Calculated properties

Within r2SCAN, PdTa4S8 (No. 194) is found to have a bulk modulus K of 80 GPa.

Within r2SCAN, TiNbGa6 (P4/mmm) is found to have a bulk modulus K of 125 GPa.

NbCrMo6 (No. 123) was studied in PET-OMat-S (machine-learned potential), where its bulk modulus K equals 233 GPa.

Within r2SCAN, NdIrGe (Pnma) is found to have a bulk modulus K of 124 GPa.

Ga4PNSb2 (Amm2) was studied in PET-OMat-S (machine-learned potential), where its bulk modulus K equals 60 GPa.

Within r2SCAN+rVV10, Ga4GeSb2Se (No. 121) is found to have a bulk modulus K of 58 GPa.

Hf2GaGe (No. 11) was studied in r2SCAN, where its bulk modulus K equals 138 GPa.

Na4AgBr5 (No. 71) was studied in r2SCAN+rVV10, where its bulk modulus K equals 28 GPa.